DFT results

DFT-r2SCAN predicts that hexagonal Tb2CTe in P6_3/mmc (remark: without scattering by electrons; metallic, and in good metals electrons carry most of the heat; the lattice part leaves out scattering by electrons, so may be too high) has a lattice contribution to the thermal conductivity along a at 300 K (Boltzmann transport, r2SCAN functional) of 5.69 W/m·K, a lattice thermal cond. κ_latt ∥ b (T = 300 K, r2SCAN, Boltzmann eq.) of 5.69 W/m·K, a κ_L,c(300 K) from DFT (r2SCAN) + phonon BTE of 5.42 W/m·K, an average lattice thermal conductivity κ_L at 300 K without isotope scattering (Boltzmann transport equation, r2SCAN) of 5.73 W/m·K and a κ_L along the highest-κ direction at 300 K (r2SCAN, BTE) of 5.69 W/m·K.
DFT-HSE06 predicts that a defect pair of Cl on the O site and a vacant Al site (ClO–VAl) in α-aluminum oxide in R-3c (remark: Cl_O–v_Al can rearrange into a lower defect; v_Al can rearrange into a lower defect) has an association energy for Fermi level in the middle of the gap (positive = bound) of 2.93 eV and an association energy for neutral defects (positive = bound) of 9.74 eV.